Computed values

## CuPtF6 (P-1, triclinic)
DFT-r2SCAN results
saturation magnetization: 0.12 T